Within MACE-MPA-0 (machine-learned potential), Lu2NiIrAl4 [Amm2, no. 38] is found to have a cell volume (Z = 2) of 281.4 Å³.
YSc2GaC [P4/mmm, no. 123] was studied in PET-OMAD-S (machine-learned potential), where its cell volume equals 95.07 Å³ and its number of formula units Z equals 1.
ordered Si0.75Ge0.25O2 [P-4m2, no. 115] was studied in MACE-MPA-0 (machine-learned potential), where its cell volume (12 atoms) equals 218.7 Å³.
Within HSE06, distrontium cerate (Sr2CeO4) [Pbam, no. 55] is found to have a cell volume (Z = 2) of 227.1 Å³ and a volume per atom of 16.22 Å³.
Mg2PI [R-3m, no. 166] was studied in PET-OMat-S+D3(BJ) (machine-learned potential), where its cell volume (hexagonal axes, 12 atoms) equals 272.2 Å³.
La2IrPdGe4 [Amm2, no. 38] was studied in r²SCAN, where its cell volume equals 335.8 Å³ and its number of formula units Z equals 2.
Cs2HgFeBr6 [I4/mmm] was studied in r2SCAN+U+rVV10, where its cell volume equals 675.2 Å³, its number of formula units Z equals 2 and its volume per atom equals 33.76 Å³.
MgPbSn2Se4 [P2/m, no. 10] was studied in HSE06, where its cell volume (Z = 1) equals 210.5 Å³.
tetragonal spinel iron chromite was studied in r2SCAN+U, where its cell volume equals 296.2 Å³ and its number of formula units Z equals 4.
Within PBE+U, Ca12GdAl14 [C2/m, no. 12] is found to have a cell volume (Z = 2) of 1388 Å³.
Within r²SCAN, CaPrNi2O6 [Pmn21, no. 31] is found to have a cell volume (20 atoms) of 211.8 Å³.
Within PBEsol, beta-iron monoboride [Pnma, no. 62] is found to have a cell volume (Z = 4) of 61.68 Å³ and a volume per atom of 7.710 Å³.
AgCuCoSn [F-43m, no. 216] was studied in PBEsol, where its cell volume equals 234.8 Å³ and its number of formula units Z equals 4.
Within vdW-DF2, Fe2Ge3 [P-4c2, no. 116] is found to have a cell volume of 311.2 Å³, a number of atoms in the cell of 20 and a volume per atom of 15.56 Å³.
chalcopyrite lithium gallium selenide was studied in rev-vdW-DF2, where its cell volume (16 atoms) equals 376.2 Å³.
Within r²SCAN, SrLiBi [P-6m2, no. 187] is found to have a cell volume (Z = 1) of 91.29 Å³.
post-perovskite NaIrO3 was studied in PBE, where its cell volume equals 233.2 Å³, its number of atoms in the cell equals 20 and its volume per atom equals 11.66 Å³.
ordered Sn0.75Si0.25O2 [R-3, no. 148] was studied in MACE-MPA-0 (machine-learned potential), where its cell volume (hexagonal axes, 36 atoms) equals 373.1 Å³.
tetragonal bismuth ferrite was studied in r2SCAN+U, where its cell volume (Z = 1) equals 66.30 Å³.
ordered LiIn0.5Al0.5Te2 [I-4, no. 82] was studied in r2SCAN+rVV10, where its cell volume (16 atoms) equals 498.2 Å³ and its volume per atom equals 31.14 Å³.
V3Re5 [P4/mmm, no. 123] was studied in r²SCAN, where its cell volume (8 atoms) equals 112.4 Å³.
Within rVV10, rock salt lanthanum nitride is found to have a cell volume (8 atoms) of 152.5 Å³.
Mg3CuS3Se [Cm, no. 8] was studied in LDA, where its cell volume equals 347.6 Å³, its number of formula units Z equals 2 and its volume per atom equals 21.72 Å³.
Cs2CaZn2Se3S [Cm, no. 8] was studied in r2SCAN+rVV10, where its cell volume equals 509.1 Å³ and its number of atoms in the cell equals 18.
Sc4ZrAu5 [P4/m, no. 83] was studied in r²SCAN, where its cell volume equals 194.4 Å³ and its number of atoms in the cell equals 10.
Within r²SCAN, ordered Ca2Si0.5Ge0.5O4 [F222, no. 22] is found to have a cell volume (56 atoms) of 757.6 Å³.
ordered Mg0.8Zn0.2S0.4Se0.6 [Imm2, no. 44] was studied in BEEF-vdW, where its cell volume (20 atoms) equals 497.5 Å³ and its volume per atom equals 24.87 Å³.
Within r2SCAN+D4, Sr3CaGa2 [P4/mmm] is found to have a cell volume of 210.8 Å³ and a number of atoms in the cell of 6.
Within PET-OMAD-S (machine-learned potential), Ag2ZnGeSe3Te [Amm2, no. 38] is found to have a cell volume (Z = 4) of 819.3 Å³.
Cs2KAl3Bi3H3 [R3, no. 146] was studied in r2SCAN+D3(BJ), where its cell volume (hexagonal axes) equals 1026 Å³ and its number of formula units Z equals 3.
Cr4GeS8 [F-43m, no. 216] was studied in PBE, where its cell volume (Z = 4) equals 951.1 Å³.
Within PBE, HfMoC [P3m1] is found to have a cell volume (Z = 1) of 42.71 Å³.